| crystal | symmetry | system | method | change of enthalpy from crystal to melt at 1480 K, by ab initio dynamics [kJ/mol] | change of volume from crystal to melt at 1480 K, by ab initio dynamics [%] | density of the melt at 1480 K, by ab initio dynamics [g/cm³] | mean diffusion coefficient of the melt's atoms at 1480 K, by ab initio dynamics [10⁻⁵ cm²/s] | density of states at the Fermi level of the melt at 1480 K, by ab initio dynamics [per eV and atom] | volume of the crystal at 1480 K, by ab initio dynamics [Å³ per atom] |
|---|---|---|---|---|---|---|---|---|---|
| Tm3Cu4Ge4 | Immm | temperature: 1480, phases: both | DFT (r2SCAN) | 352 | 8.9 | 8.05 | 1.2 | 0.42 | 18.11 |